Formula; Symmetry; System; Theory; Remark; Result
Ag2In2Se3S; C2; N(S), in the growth environment that most promotes this defect; r2SCAN+rVV10 with HSE06 band edges; -; formation energy with Fermi level in mid gap 3.41 eV
Al4Si33C36; P1; -; r2SCANh; -; energy of formation -0.3 eV per atom
HfZrO4 (HZO); Pc; Si(Hf)-Al(Zr) associate, ordered alloy phase; PBE0; -; "binding energy (positive if they attract) (Al_Zr(-1) + Si_Hf(+1) → Al_Zr–Si_Hf(0)) 0.59 eV; binding energy (positive if they attract) (Al_Zr(-1) + Si_Hf(0) → Al_Zr–Si_Hf(-1)) 0.50 eV"
Rb2TlInCl4; P2/m; -; r2SCAN+rVV10; -; "electron density of states mass 0.50 m_e; effective density of conduction states at 300 K 8.8e+18 per cm³; distance to the next conduction band 0.58 eV; hole mass 5.1 m_e; hole density of states mass 6.4 m_e; effective density of valence states at 300 K 4.1e+20 per cm³"
Ba2Co3S5; Cmmm; -; DFT-r2SCAN; "not the ground state; without LO-TO splitting"; top optical phonon 372 cm⁻¹
CuMg2GaS4; I-42m; Mg(Ga); r2SCAN with HSE06 band edges; further charges may be stable; "zero phonon line (electron capture at charge 0) 2.27 eV; relaxation energy (electron capture at charge 0) 0.16 eV; emission peak if radiative (electron capture at charge 0) 2.12 eV; emission width at 300 K (electron capture at charge 0) 0.21 eV"
Cu4MgGa2Al2O4(AsO4)4; P1; -; r2SCAN+U; -; states at the Fermi level per eV per atom of its element (O 2p) 0.090
ZrO2; Pca21; As on O's site, site 4a at 0.13 0.43 0.36; r2SCAN with HSE06 band edges; further charges may be stable; "transition level above valence band (+3/+1) 2.60 eV; transition level below conduction band (+3/+1) 2.90 eV; transition level above valence band (+1/0) 3.14 eV; transition level below conduction band (+1/0) 2.36 eV; transition level above valence band (0/-1) 3.24 eV; transition level below conduction band (0/-1) 2.26 eV"
β-cadmium diphosphide; P43212; Si(P), 8b site (0.19, 0.71, 0.43); r2SCAN with HSE06 band edges; -; "zero phonon line (electron capture at charge 0) 1.41 eV; relaxation energy (electron capture at charge 0) 0.16 eV; mean phonon energy (electron capture at charge 0) 31 meV; lower bound on the Huang Rhys factor (electron capture at charge 0) 5.2; classical barrier to nonradiative capture (electron capture at charge 0) 2.44 eV; emission peak if radiative (electron capture at charge 0) 1.25 eV"
Zn5Al2S8; I-4m2; holes; HSE06 + SOC; -; "Seebeck coefficient at 300 K (doping 1e+18 per cm³) 641 μV/K; Seebeck coefficient at 300 K (doping 1e+19 per cm³) 445 μV/K; Seebeck coefficient at 300 K (doping 1e+20 per cm³) 261 μV/K; Seebeck coefficient at 300 K (doping 1e+21 per cm³) 113 μV/K"
CdTiWO6; P312; -; DFT-PBEsol; -; elastic Debye temperature 405.1 K
C13H11N; Pc; -; r2SCAN+rVV10 shifted to the HSE06 gap; -; "refractive index at long wavelengths 1.93; electronic permittivity 3.72; refractive index at 589 nm 2.07; birefringence at long wavelengths 0.654; birefringence at 589 nm 0.905; onset of direct absorption at 1 per μm 3.19 eV"
Sc3RhN; Cmcm; -; DFT-r2SCAN; -; "nearest neighbours (Sc–N) 2.21 Å; nearest neighbours (Sc–Rh) 2.72 Å"
Al3.778In0.222C3; R-3m; random solid solution; DFT-r2SCAN; -; "mixing energy 23.9 meV/atom; interaction parameter 0.797 eV per shared site; density 3.30 g/cm³; volume above Vegard's law 0.1 %"
L12 HfAl3; Pm-3m; (110) surface, ending in half a plane of Al over HfAl; DFT-r2SCAN; -; surface energy 1.5 J/m²
chalcopyrite silver gallium selenide; -; -; r2SCAN + SOC; The undoped crystal's own electrons and holes change the coefficient by 10 μV/K or more up to 10¹⁸ per cm³ at 900 K, and the second set's often at heavier doping and lower temperature too. Those values hang on the gap, and on giving electrons and holes the same relaxation time. r2SCAN usually makes a gap too narrow. HSE06 gives these bands a gap of 1.41 eV; "undoped conductivity over relaxation time (600 K) 0.00098 ×10¹⁸ per Ω m s; undoped conductivity over relaxation time (900 K) 0.031 ×10¹⁸ per Ω m s"
Zn6VO4(PO4)3; P1; -; r2SCAN shifted to the HSE06 gap; -; "refractive index at 589 nm (at 52° from c) 1.71; refractive index at 589 nm (at 42° from b) 1.73; refractive index at 589 nm (at 44° from a) 1.76"
AgSbSe2 (silver antimony selenide); C2/c; -; DFT-r2SCAN; -; volume 25 Å³ per atom
TiRuPt2Si5; P3m1; +1.5% axial strain in the [0001] direction; LAK; -; computed band gap 0.0 eV
CrPd12Sn3; P4/mmm; -; DFT-r2SCAN; -; "mean Bader charge (Cr) 1.03 e; mean Bader charge (Pd) -0.30 e; mean Bader charge (Sn) 0.88 e"
C4H7GaO8; Ibam; -; r2SCAN+rVV10; -; distance to the next valence band 0.03 eV
Hf3Si2/Si(100) stack, with interfacial Ir; -; -; DFT-r2SCAN; -; interface energy 0.60 J/m²
RuCo2Ni; P-6m2; Fe(Ru), 1 out of 9; N12; doubtful: it includes the strain energy of another functional's geometry; substitution energy -0.3 eV
Ba2ZnNAs; P21/m; Cu(Zn), 1 out of 8; DFT-PBEsol; doubtful; substitution energy 0.8 eV